Simulation summary

formula, space group, system, method, remark, result, experiment
Mn5Rh3, Cmmm, -, r²SCAN, -, partial DOS of Mn 3d states at E_F per eV and Mn atom 0.21; partial DOS of Rh 4d states at E_F per eV and Rh atom 0.48, -
Zr4RhGa, I422, -, r²SCAN, -, V_zz(Ga) 4.39 ×10²¹ V/m²; Ga quadrupolar asymmetry parameter η_Q 0.00; Ga NQCC (absolute value) 18.2 MHz; highest zero-field quadrupole resonance frequency of the Ga nuclei 9.08 MHz, -
ScCoRh2C, "P4/mmm, no. 123", -, r²SCAN, -, Co NQCC (absolute value) 24.2 MHz; highest zero-field quadrupole resonance frequency of the Co nuclei 5.18 MHz; V_zz(Rh) 3.19 ×10²¹ V/m²; Rh quadrupolar asymmetry parameter η_Q 0.59; V_zz(C) -0.85 ×10²¹ V/m²; C quadrupolar asymmetry parameter η_Q 0.00, -
Sm2Be2GeO7, P-421m, -, r²SCAN, signs depend on the cell's orientation, second-order NLO tensor element d14 0.36 pm/V, -
La2NiRuO6, "R-3, no. 148", -, r2SCAN+U, -, calculated energy band gap 0.42 eV, -
Cd6HgTe7, "R3m, no. 160", -, GGA-PBEsol, doubtful: the gap is so narrow that the bands may be inverted, hole effective mass (harmonic mean over directions) 0.086 m₀, -
BaCe2MnN4, "Cmcm, no. 63", -, r²SCAN, -, formation energy -1.29 eV atom⁻¹, -
FeAsTe, "P2_1/c, no. 14", under uniaxial strain of -3% in the [010] direction, WC, -, calculated smallest direct gap 0.825 eV, -
titanium monosilicide, "Cmmm, no. 65", -, GGA-PBEsol, -, electronic DOS in a window of about ±0.4 eV centered on the Fermi energy 0.593 states/eV per atom, -
CaCo5Zn7, "Imm2, no. 44", -, r²SCAN, "metallic, and in good metals electrons carry most of the heat", Pugh's ratio B/G 2.50; longitudinal wave velocity 4.84 km/s; transverse sound velocity 2.47 km/s; mean acoustic wave velocity 2.77 km/s; Debye temperature 344 K; minimum lattice thermal conductivity κ_min 0.94 W/mK, -
KMgBO3, P213, -, r²SCAN, -, electron band mass 0.55 m₀, -
TiZn2 on GaP(001), -, -, r²SCAN, -, γ_int 0.14 J m⁻², -
YPdCu, "Cmcm, no. 63", -, r²SCAN, -, imaginary dielectric function ε_2 (interband only) at 0.5 eV 85; imaginary dielectric function ε_2 (interband only) at 0.75 eV 49; imaginary dielectric function ε_2 (interband only) at 1 eV 32; imaginary dielectric function ε_2 (interband only) at 1.25 eV 22; imaginary dielectric function ε_2 (interband only) at 1.5 eV 17; imaginary dielectric function ε_2 (interband only) at 2 eV 12, -
AgMg2GaTe4, "I-42m, no. 121", -, phonons at Γ and the response to a field (r2SCAN), -, static relative permittivity supplied to AMSET 9.0; polar phonon effective energy ħω_eff 28 meV, -
Ag3TeF7, "Cmc2_1, no. 36", -, r²SCAN, -, conduction-band density-of-states effective mass 2.4 m₀; electron effective density of states (Nc) at room temperature 9.3e+19 cm⁻³; energy of the next conduction band above the lowest one 0.70 eV; m_h* 6.1 m₀; m_h* (DOS) 8.1 m₀; effective density of states in the valence band at room temperature 5.8e+20 cm⁻³, -
Y5Ir4Si10, "P4/mbm, no. 127", -, r²SCAN, -, "resistivity × MFP, worst axis 45.8 ×10⁻¹⁶ Ω m²", -
Cs2P2Se6, "Immm, no. 71", -, r2SCAN+rVV10 shifted to the HSE06 gap, -, refractive index n (λ → ∞) 2.29; ε_inf 5.26; optical constant n at 589 nm 2.64; Δn (long-wavelength limit) 0.240; birefringence Δn at 589 nm 0.452; energy at which direct absorption first reaches 1 per micrometre 2.06 eV, -
Ti5Pd3, "P4/mmm, no. 123", -, GGA-PBEsol, without LO-TO splitting, top zone-centre optical mode 307 cm-1, -
Ni3RuGa4, "P4/mmm, no. 123", -, r²SCAN, -, rigidity modulus 71.4 GPa; Young modulus 190 GPa; Poisson's ratio (μ) 0.33; theoretical density 9.33 g/cm3; incompressibility K 186 GPa; A^U 0.87, -
Pm-3m CsPbBr3(110) on P63/mmc WS2(0001), -, -, r2SCAN+rVV10 with HSE06 band edges, -, hole barrier from the film into the substrate 0.341 eV; electron barrier from the substrate into the film -0.141 eV, -
amorphous InGeS (atomic ratio In:Ge:S = 19:10:71), -, -, r2SCAN with HSE06's shift, a learned potential made the glass, index of refraction (n) for 1550 nm light 2.297, -
CoNi7, "P-6m2, no. 187", "neutral C_{i} center, Ni-rich limit, 24-atom supercell", r2SCAN+rVV10, doubtful: it includes the strain energy of another functional's geometry, energy of formation 0.93 eV, -
WN (0001) covered by rhombohedral Al2O3 (0001), -, -, r2SCAN+rVV10, this method missed its lab check, high-frequency relative permittivity ε_∞ of the film normal to the interface 3.09, -
chromium monotelluride, "I-4m2, no. 119", -, GGA-PBEsol, not the ground state, electronic DOS in a window of about ±0.4 eV centered on the Fermi energy 0.438 states/eV per atom; maximum spin magnetic moment on a single atom 3.505 μ_B; magnetocrystalline anisotropy energy E_MCA (positive favors an easy axis) 0.351 meV/atom; MAE per unit volume (positive for easy-axis anisotropy) 2.241 MJ/m³; orbital contribution to the magnetic moment of the most magnetic element 0.027 μ_B, "CrTe (NiAs type, P63/mmc): ordered moment = 2.45 μB (for Cr); CrTe (hexagonal, P63/mmc): magnetic anisotropy constant = -0.15 MJ/m³ (283 K, K1)"
YScZn4, "C2/m, no. 12", -, r²SCAN, -, incompressibility 75 GPa, -
HfZrGa, "Fmmm, no. 69", -, r²SCAN, -, second-order elastic constant C44 48.4 GPa; second-order elastic constant C55 93.7 GPa; second-order elastic constant C66 86.9 GPa, -
SrEr2S4, "Pnma, no. 62", -, r²SCAN, -, effective electron mass in the b direction 0.30 m₀; conduction-band effective mass along c 0.66 m₀; m_e* along a 1.0 m₀, -
Sc3Al3P2O6, "C2/m, no. 12", -, WC, doubtful: it includes the strain energy of another functional's geometry, formation energy -2.40 eV atom⁻¹, -
C2H6Zn, "P2_1/c, no. 14", under 8 GPa pressure, TASK, -, electron band mass 0.68 m₀, -
EuIr2Si2, "I4/mmm, no. 139", -, optB88-vdW, -, spin moment at the Eu site 6.63 μ_B, -
Y5Co5In, "Cmcm, no. 63", -, r²SCAN, -, Fermi-level density of states 0.54 per eV per atom, -
Cs2Ba3I8, "C2/m, no. 12", -, r2SCAN+rVV10, -, ⟨V_Bader⟩(Cs) 41.1 Å3; ⟨V_Bader⟩(Ba) 29.9 Å3; ⟨V_Bader⟩(I) 60.2 Å3, -